DFT results

Formula  Symmetry  Functional  Vertical energy gap from the conduction band edge to the next band up [eV]  Smallest separation ΔE$_{min}$ to the next band for near-edge hole states [eV]  m$_{h}$* along the lightest direction [m_e]  m$_{h}$* along the heaviest direction [m_e]  Depth of the highest opposite-spin valence state below the valence band maximum [eV]  Energy separation between the highest and second-highest valence bands at the VBM k-point [eV]
Rb$_{2}$KAlF$_{6}$  Fm$\bar{3}$m  r2SCAN  2.20  0.00  11.09  11.09  0.00  0.00
fluorite-type BaBr$_{2}$  Fm$\bar{3}$m  r2SCAN  0.37  0.17  1.06  1.06  0.00  0.35